First-principles data

[GFN1-xTB (tight binding)] InGa3AlP2As3 (No. 8): cell volume (20 atoms) = 464.3 Å³, volume per atom = 23.22 Å³
[r²SCAN] Cu4AsTe3 (Cmm2): unit cell volume (32 atoms) = 720.0 Å³, volume per atom = 22.50 Å³
[GGA-PBEsol] Ru5Co (No. 187): unit cell volume (Z = 1) = 77.35 Å³
[r²SCAN+rVV10] Ba2AuO2I (R-3m): unit cell volume (hexagonal axes) = 508.5 Å³, number of atoms in the cell = 18, volume per atom = 28.25 Å³
[revPBE] Bi2MoO6 (No. 14) (remark: it relaxed far from the starting structure): volume of the unit cell (144 atoms) = 2788 Å³, volume per atom = 19.36 Å³
[HSE06] HgBe2ZnS2Se2 (No. 35): unit cell volume = 315.4 Å³, number of atoms in the cell = 16
[r²SCAN] Zr6AuP2 (P-62m): unit-cell volume = 177.1 Å³, number of formula units Z = 1, volume per atom = 19.68 Å³
[GGA-PBEsol] LaZn (Pm-3m): unit cell volume (Z = 1) = 50.16 Å³, volume per atom = 25.08 Å³
[r²SCAN] Y3AlO6 (Cmc21): volume of the conventional unit cell (Z = 4) = 521.6 Å³, volume per atom = 13.04 Å³
[r²SCAN+rVV10] C7H6ClNO2 (No. 2): unit cell volume = 341.4 Å³, number of formula units Z = 2
[r²SCAN] Ba2SrMn2O8 (R-3m): unit cell volume (hexagonal axes) = 587.6 Å³, number of formula units Z = 3
[GFN1-xTB (tight binding)] SnPb3Te4 (No. 221): unit cell volume = 229.9 Å³, number of formula units Z = 1
[EAM (force field)] Co (No. 225): unit cell volume (4 atoms) = 44.71 Å³
[rev-vdW-DF2] Ta2WMo3C3N3 (P31m): cell volume (Z = 1) = 123.5 Å³
[r²SCAN] Na3BiO4 (No. 65): cell volume (16 atoms) = 206.4 Å³, volume per atom = 12.90 Å³
[optB88-vdW] pyrite-type CdS2 (Pa-3): conventional cell volume = 262.7 Å³, number of formula units Z = 4
[vdW-DF-cx] SbTe2Se6 (No. 12): unit cell volume = 477.2 Å³, number of formula units Z = 2
[r²SCAN] BaSiBi (No. 12): unit cell volume (96 atoms) = 3270 Å³
[r²SCAN+rVV10] GdW17S36 (No. 187): volume of the unit cell = 995.8 Å³, number of atoms in the cell = 54, volume per atom = 18.44 Å³
[r²SCAN] BC8 Sn: volume of the conventional unit cell = 515.0 Å³, number of atoms in the cell = 16, volume per atom = 32.19 Å³
[GGA-PBE] Be12Pt (No. 139): cell volume (26 atoms) = 219.6 Å³
[r²SCAN+rVV10] Bi4MnS7 (C2/m): conventional cell volume = 580.1 Å³, number of atoms in the cell = 24
[r²SCAN] LaRh3B2 (P6/mmm): unit cell volume = 81.84 Å³, number of formula units Z = 1
[r²SCAN] MgRhSb (No. 62): cell volume V (Z = 4) = 232.3 Å³, volume per atom = 19.36 Å³